Simulation summary

## MnCo2B (Cm)
r2SCAN meta-GGA results
enthalpy of formation: 0.02 eV/atom